Calculated properties

With r2SCAN+rVV10, we obtain for tetragonal WSi₂(110) with a tetragonal LaOF(101) overlayer (remark: this method missed its lab check) a film material's bulk k-value (static, out-of-plane) of 13.5 and a bulk high-frequency dielectric constant of the film material along the film normal of 3.42.